Formula & Space group & Functional & Result \\
\hline
Mg5Zr3 & P4/mmm & r2SCAN & bare Drude plasma energy 3.73 eV; lowest bare plasma energy over all polarisations 2.70 eV; position of the lowest plasmon resonance 13.16 eV; plasmonic quality factor −ε_1/ε_2 at 633 nm 1.3; solar absorptivity of the opaque material 24 %; VLT (10 nm film) 19 % \\
Hf4Zn & I4/mmm & r2SCAN & bare Drude plasma energy 3.86 eV; lowest bare plasma energy over all polarisations 2.48 eV; position of the lowest plasmon resonance 16.50 eV; solar absorptivity of the opaque material 44 %; VLT (10 nm film) 27 %; spectral width of the hyperbolic regime 0.00 eV \\